Calculated properties

Formula  Symmetry  System  Functional  Calculated band gap [eV]
CsAuC2  P4/mmm  (110) surface, 16.7 Å film  HSE  2.70